crystal	symmetry	system	method	result
Al2ZnCu4Ti	I41/amd	-	r²SCAN	E_above_hull 65 meV atom⁻¹; E_coh per atom 3.83 eV/atom; density of states at the Fermi energy 0.19 per eV per atom; γ_bare 3.52 mJ/(mol K²); ρ_calc 6.66 g/cm^3
AlV2N	P63/mmc	(11-20) slab, 4.3 Å film	PBEsol+DMFT	electronic specific-heat coefficient γ 9.356 mJ/(mol K²)
RhTa3	Pm-3n	-	PBEsol+DMFT	electronic specific-heat coefficient γ 4.428 mJ/(mol K²)
Pr5B2C5	P4/ncc	-	r²SCAN	E_above_hull 9 meV atom⁻¹; density of states at the Fermi energy 0.32 per eV per atom; γ_bare 9.1 mJ/(mol K²); ρ_calc 6.24 g/cm^3